Calculated properties

* Sr3BiMn2Ti2O12 in C2/m: r2SCAN+U mean atomic spin moment of manganese including its induced spin density 3.5 μ_B
* ZrZn5 in Cmmm: r2SCAN imaginary part of the interband dielectric function at 0.5 eV 36, imaginary part of the interband dielectric function at 0.75 eV 29, imaginary part of the interband dielectric function at 1 eV 29, imaginary part of the interband dielectric function at 1.25 eV 27, imaginary part of the interband dielectric function at 1.5 eV 24, imaginary part of the interband dielectric function at 2 eV 17
* C5H9NO5Rh in P-1: r2SCAN+rVV10 n-type DOS effective mass 12 m_e, effective DOS N_c (T = 300 K) 1e+21 cm^-3, gap to the next-higher conduction band 0.08 eV, m*_DOS,h 27 m_e, N_v at 300 K 3.5e+21 cm^-3, VB1–VB2 splitting 0.03 eV
* BeZn3Se4 in I-42m, (100) surface, 11.0 Å film: HSE06 VBM depth below vacuum 6.60 eV
* CsRbHgGe in Ama2: r2SCAN+rVV10 enthalpy of formation -0.25 eV atom⁻¹
* Zr2O(AsO4)2 in Cmce, at 600 K: r2SCAN third- to second-order force ratio F_3/F_2 in percent at classical thermal displacements 20, percent of heat-carrying phonon scattering due to four-phonon processes 37, percentage contribution of tunneling to thermal conductivity 45
* NiPdGaF6 in C2/c: r2SCAN+U hole effective mass m_h* at 28° from the (100) normal 42 m_e
* NbAlCo4 in F-43m, 1 + 1 superlattice: HSE06 calculated E_gap 0.00 eV
* Na2SiO3 in Cmc21: HSE06 calculated smallest direct band-gap energy E_g,dir 6.16 eV
* Ti3SiB4 in P-6m2: PBEsol calculated density 4.42 g cm⁻³, energy relative to the most stable decomposition products 53 meV/atom, electronic density of states at the Fermi level N(E_F) 0.23 per eV per atom
* Ti5Ge3C in P63/mcm: r2SCAN L* 77, a* value -4, b* value 5, CIELAB chroma C* 7
* Mn2FeCo2IrAl2 in P-4m2: r2SCAN (remark: metallic, and in good metals electrons carry most of the heat) K/G 1.55, longitudinal sound velocity 5.82 km s⁻¹, transverse sound velocity 3.42 km s⁻¹, average sound velocity 3.79 km s⁻¹, Θ_D 488 K, minimum lattice thermal conductivity 1.3 W/mK
* Ti5Te in Cmmm, neutral O at an interstitial site (O_i), 36-atom cell: r2SCAN DOS near E_F (about ±0.4 eV) 1.095 states/eV per atom
* YRh2 (110) grown on AlP (110): r2SCAN+rVV10 (remark: this method failed a lab check: work of separation) work of separation W_sep 2.81 J/m²
* BaCa2Pb4S7 in C2/m: r2SCAN+rVV10 enthalpy of formation -1.42 eV atom⁻¹
* Cu2MgTiS4 in I-42m, Al on Mg's site: r2SCAN with HSE06 band edges (remark: further charges may be stable) unpaired-electron count n_unp at a net charge of +1 0.00, unpaired-electron count n_unp at a net charge of 0 1